Calculated properties

A (100)-oriented surface of BeAg₂SnS₄ (I4̄) (14.1 Å film) was studied in HSE, where its mean distance to the closest neighbouring atom equals 2.227 Å, its slab thickness between the outermost nuclei equals 14.77 Å and its separation of the closest pair of atoms equals 1.982 Å.
Within r2SCAN+rVV10, K₃IrBr₆ (P2₁/c) is found to have a hull distance of 32 meV atom⁻¹, a cohesive energy Ec of 3.24 eV atom⁻¹, a mass density of 4.19 g/cm³ and an E_form (SOC) of -1.309 eV atom⁻¹.
C₁₄H₁₈Fe (P1̄) was studied in r2SCAN+rVV10, where its hull distance equals 126 meV atom⁻¹, its cohesive energy Ec equals 4.74 eV atom⁻¹ and its mass density equals 1.50 g/cm³.
Ag4Au4Al (Cm) (-1% biaxial strain in the (001) plane) was studied in HSE, where its computed band gap Eg equals 0.00 eV.
Within r2SCAN+rVV10, AgPdTe₄ (P2/m) is found to have a Re εr at 633 nm wavelength of -19 and an imaginary permittivity ε″ at 633 nm of 21.
NaIn₂I₃ (Immm) was studied in r2SCAN+rVV10, where its hole effective mass along the b axis equals 0.28 m_e, its c-axis hole effective mass equals 0.55 m_e and its effective hole mass parallel to a equals 1.0 m_e.
Ca2CdIBr5 (Cm) (+2.4% uniaxial strain along [010], other dimensions held) was studied in PET-OMAD-S+D3(BJ) (machine-learned potential) (remark: without LO-TO splitting), where its top zone-centre optical mode equals 234 cm-1.
Within r2SCAN+U+rVV10, KAg2MnCl8 (P-1) is found to have a volume per atom of 24.4 Å³ per atom.
Within r2SCAN+rVV10, CaLa₂Bi₃ (Immm) is found to have a volume-normalized absorption cross section of a small nanosphere in water (400–700 nm) of 14 μm²/μm³ and a volume-normalized absorption cross section of a small nanosphere in water (700–1350 nm) of 10 μm²/μm³.
Cu₂Se₃ (P3̄m1) was studied in r2SCAN+rVV10, where its mass density equals 6.02 g/cm³, its formation energy with respect to competing phases equals 46 meV atom⁻¹, its cohesive energy Ec equals 3.39 eV atom⁻¹ and its density of states at the Fermi level equals 0.59 per eV per atom.
KMnF4 (P21/c) was studied in HSE, where its computed band gap Eg equals 3.72 eV.
C₁₄H₁₂Cl₆Si₂ (P1̄) was studied in HSE06+BSE, where its Eb^exc of the direct-exciton ground state equals 1.916 eV, its energy of the first bright exciton equals 4.330 eV and its BSE refractive index at 589 nm equals 1.841.
Within r2SCAN+rVV10, LiSn₂SbTe₄ (P2/m) is found to have an avg. Bader vol. (Li) of 4.2 Å3, an avg. Bader vol. (Sn) of 25.0 Å3, an avg. Bader vol. (Sb) of 26.1 Å3 and an avg. Bader vol. (Te) of 39.2 Å3.
C₁₄H₁₁ClN₂OS (P1̄) was studied in r2SCAN+rVV10, where its energy separation between the two highest valence bands equals 0.07 eV.
Interstitial He diffusion in zinc blende GaAs (charge state 0) was studied in r²SCAN, where its migration energy (Em) for three-dimensional transport equals 0.69 eV.
Within r²SCAN, Th₂CoNiSi₄ (Amm2) is found to have a volume-normalized absorption cross section of a small nanosphere in water (400–700 nm) of 15 μm²/μm³ and a volume-normalized absorption cross section of a small nanosphere in water (700–1350 nm) of 5.1 μm²/μm³.
Within r2SCAN+U, CaCu₃O₄ (Pm3̄n) is found to have a computed minimum vertical gap between the valence and conduction bands of 1.21 eV.
IrAsP (P2₁/c) was studied in r²SCAN, where its rms deviation of phosphorus atoms from their equilibrium positions along one axis at 0 K equals 4.0 pm, its rms deviation of phosphorus atoms from their equilibrium positions along one axis at 300 K equals 5.6 pm, its rms deviation of arsenic atoms from their equilibrium positions along one axis at 0 K equals 3.3 pm, its rms deviation of arsenic atoms from their equilibrium positions along one axis at 300 K equals 5.5 pm, its rms deviation of iridium atoms from their equilibrium positions along one axis at 0 K equals 2.5 pm and its rms deviation of iridium atoms from their equilibrium positions along one axis at 300 K equals 4.6 pm.
Y2In2GaN5 (R-3m) was studied in GGA-PBEsol, where its computed Eg (direct) equals 1.387 eV.
A (110)-oriented surface of MgAgSn (I4/mmm) (4.5 Å film) was studied in r2SCAN+SOC, where its mean density of states in a window of roughly ±0.2 eV centred on EF equals 0.254 states/eV per atom.
Within MACE-MPA-0+D3(BJ) (machine-learned potential), Na₃VTe₄ (R3m) (remark: without LO-TO splitting) is found to have a top zone-centre optical mode of 250 cm-1.
TiCl2F (Immm) was studied in r2SCAN+U+rVV10, where its hull distance equals 0.0 meV atom⁻¹ and its mass density equals 2.82 g/cm³.
Within r2SCAN+SOC, Pt replacing Pd in ScPd₂Zn₃ (P6/mmm) (16.7% Pt) is found to have a mean density of states in a window of roughly ±0.4 eV centred on EF of 0.522 states/eV per atom.
Within PBEsol+DMFT, VW₃N₄ (Amm2) is found to have a long-time d-shell moment in the paramagnet (maximum over sites) of 0.233 μ_B, a maximum instantaneous local moment of a d shell of 1.751 μ_B and a quasiparticle mass renormalisation of 1.124.